r2SCAN+rVV10 run on cesium rubidium sulfide Cs₃RbS (#221) finished: total magnetic moment = 0.00 μB per formula unit